| Compound | Space group | Case | Theory | Dilute heat of solution of V [eV] | Solution enthalpy ΔH_sol of V at the solid solubility limit [eV] | Relaxation volume of the V solute [Å³] |
|---|---|---|---|---|---|---|
| ditungsten nitride | P63/mmc | dilute V impurity | DFT (r2SCAN) | -1.01 | 0.73 | -2.3 |